CuI, doped with 10^16.5 cm⁻³ O, grown at 250 °C with anion share 0.75; VASP (PBEsol with hybrid band edges); log10 of the p-type carrier density in 1/cm³: 18.82; log10 of the compensating charge concentration in cm⁻³: 17.28; log10 concentration at the solubility limit (at./cm³): 19.16; dopant chemical potential relative to saturation: -0.366 eV
cubic BN, doped with 10^18 cm⁻³ Be, grown at 900 °C with anion share 1; our DFT code (r2SCAN); log10 of the p-type carrier density in 1/cm³: 17.38; acceptor level above the valence band maximum: 0.174 eV; dopant chemical potential relative to saturation: 0.119 eV
beryllium-doped BAs with a dopant concentration of 10^19.05 cm⁻³, grown at 900 °C with anion share 1 and a hydrogen partial pressure of 10^0 bar; VASP (PBEsol); log10 of the p-type carrier density in 1/cm³: 19.05; acceptor level above the valence band maximum: 0.0454 eV; log10 concentration at the solubility limit (at./cm³): 19.87; dopant chemical potential relative to saturation: -0.366 eV
crystal of Cu2O grown at anion share 1 and a temperature of 1100 °C, with beryllium doping of 10^17.6 per cm³; VASP (PBEsol); log10 of the p-type carrier density in 1/cm³: 20.81; dopant chemical potential relative to saturation: 1.10 eV
phosphorus-doped InSe with a dopant concentration of 10^18.22 cm⁻³, grown at 650 °C with anion share 1 and a hydrogen partial pressure of 10^0 bar; VASP (PBEsol with hybrid band edges); log10 of the p-type carrier density in 1/cm³: 1.428
crystal of GaAs with magnesium doping of 10^19.3 per cm³, thermally annealed at 400 °C following 500 °C growth at anion share 0.2 under hydrogen at 10^−1 bar; VASP (PBEsol); log10 of the p-type carrier density in 1/cm³: 19.30; log10 of the compensating charge concentration in cm⁻³: 16.14; dopant chemical potential relative to saturation: 0.248 eV
Li-doped (10^17 cm⁻³) ZnTe alloyed with 20% CdTe and grown at 950 °C with an anion share of 1; VASP (PBEsol with hybrid band edges); log10 of the p-type carrier density in 1/cm³: 17.72; acceptor level above the valence band maximum: 0.0457 eV; dopant chemical potential relative to saturation: -0.972 eV
SnSe, doped with 10^19.9 cm⁻³ Na, grown at 700 °C with anion share 1 and 10^−3 bar of hydrogen; HSE (33% exact exchange) defect energies in mass action; log10 of the p-type carrier density in 1/cm³: 20.05; dopant chemical potential relative to saturation: -0.0579 eV